Ti3RuOs2 in P-3m1; phonons alone in r2SCAN, at 300 K; electronic mean free path ℓ at T = 300 K calculated with r²SCAN: 51.3 nm
Lu3Sc4MgIr8 in P4/mmm, no. 123; phonons alone in r2SCAN, at 300 K; electronic mean free path ℓ at T = 300 K calculated with r²SCAN: 87.5 nm